Computed values

r²SCAN predicts that Y2MgZn2 in Cmmm has a D(EF) of 0.91 per eV per atom. r²SCAN gives Mg2HfSnO6 in R3 an elastic stiffness C15 of -3.5 GPa. r²SCAN predicts that NaIr3B2 in P6/mmm has a total DOS at the Fermi energy calculated with SOC of 0.38 per eV per atom and a cohesive energy with SOC of 5.74 eV per atom. AM05 predicts that Co2PdCu2 in C2/m (spins 120° spiral) has a magnetization M of 0.00 Bohr magnetons per atom.